DFT results

Mo3S2Te4 (P3m1) by r²SCAN+D3(BJ) -> volume of the conventional unit cell (Z = 1) 209.8 Å³, volume per atom 23.31 Å³
RhB2 (Pmmn) by SevenNet-l3i5 (machine-learned potential) -> volume of the conventional unit cell (Z = 2) 55.24 Å³
KNa2As (Fm-3m) by r²SCAN -> volume of the conventional unit cell 394.2 Å³, number of atoms in the cell 16
Hf2WCo3AlGe2 (Pm) by r²SCAN -> volume of the conventional unit cell (9 atoms) 129.3 Å³